Simulation summary

Within DFT (r2SCAN), Ba2MoSnAs4 in P-1 is found to have a cell volume of 941.1 Å³, a number of formula units Z of 4 and a volume per atom of 29.41 Å³.

InGa4AsN3Sb in Cm was studied in PET-OMAD-S (machine-learned potential), where its cell volume V (Z = 2) equals 333.8 Å³ and its volume per atom equals 16.69 Å³.

Within r²SCAN+rVV10, KPdPaSe3 in Cmcm is found to have a volume of the unit cell of 613.0 Å³ and a number of atoms in the cell of 24.

chromium monosulfide (CrS) in C2/c, no. 15 was studied in optB86b-vdW, where its conventional cell volume (Z = 4) equals 118.3 Å³.

Mo4OsSi3 in I4/mcm, no. 140 was studied in DFT (r2SCAN), where its cell volume V equals 449.9 Å³, its number of formula units Z equals 4 and its volume per atom equals 14.06 Å³.

Within SevenNet-0 (machine-learned potential), Sr3CaN2Br2 in R-3m, no. 166 is found to have a conventional cell volume (hexagonal axes, 48 atoms) of 1150 Å³.

Within hybrid DFT (HSE06), CsTlTiCl5Br in Imm2, no. 44 is found to have a unit cell volume of 568.9 Å³ and a number of formula units Z of 2.

Within PET-OMat-S (machine-learned potential), CoCu in Imma, no. 74 is found to have a unit cell volume of 181.4 Å³, a number of atoms in the cell of 16 and a volume per atom of 11.34 Å³.

Within r²SCAN+U+rVV10, Fe3TaO7 in C2/m, no. 12 is found to have a volume of the unit cell of 581.7 Å³, a number of atoms in the cell of 44 and a volume per atom of 13.22 Å³.

Within PET-OMat-S (machine-learned potential), V3Zn in Pm-3m, no. 221 is found to have a unit cell volume of 54.36 Å³, a number of atoms in the cell of 4 and a volume per atom of 13.59 Å³.

Y2InAl2N5 in R3m, no. 160 was studied in MACE-MPA-0+D3(BJ) (machine-learned potential), where its volume of the conventional unit cell (hexagonal axes, Z = 3) equals 348.4 Å³ and its volume per atom equals 11.61 Å³.

SiC in C2/c was studied in RPBE, where its unit cell volume (Z = 8) equals 179.1 Å³ and its volume per atom equals 11.19 Å³.